DFT results

In₅Ga in C2/m, #12; HSE06 hybrid DFT; volume of the conventional unit cell (12 atoms): 304.9 Å³; volume per atom: 25.41 Å³